First-principles data

BiInNi₂Zr₂ [I4̄2d], electrons | r2SCAN + SOC (remark: The undoped crystal's own electrons and holes change the coefficient by 10 μV/K or more up to 10¹⁹ per cm³ at 600 K and up to 10²⁰ at 900 K, and the second set's often at heavier doping and lower temperature too. Those values hang on the gap, and on giving electrons and holes the same relaxation time. HSE06 gives these bands a gap of 0.50 eV) | peak thermoelectric power factor per relaxation time at 300 K: 15 ×10¹⁰ W/(m K² s) | peak thermoelectric power factor per relaxation time at 600 K: 35 ×10¹⁰ W/(m K² s) | peak thermoelectric power factor per relaxation time at 900 K: 58 ×10¹⁰ W/(m K² s)
Pm-3m ScAl3(100) on I41/amd ZrSiO4(110) | r2SCAN+rVV10 (remark: this method failed a lab check: work of separation) | work of interfacial separation: 1.29 J/m^2